Simulation summary

## keutschite (Cu<sub>2</sub>AgAsS<sub>4</sub>), Cu(2p) photoemission peak, reference: copper, in space group 225
DFT (r2SCAN) results
binding energy relative to the valence band maximum: 932.33 eV
shift in binding energy: -0.37 eV
core-level binding energy shift due to initial-state effects: -1.04 eV
BE shift due to core-hole screening: 0.67 eV

## 2H-stannic sulfide (P-3m1), S(2p) photoemission peak, reference: 2H-TaS2, in space group 194
DFT (r2SCAN) results
binding energy relative to the valence band maximum: 160.26 eV
shift in binding energy: -0.55 eV
core-level binding energy shift due to initial-state effects: -0.85 eV
BE shift due to core-hole screening: 0.31 eV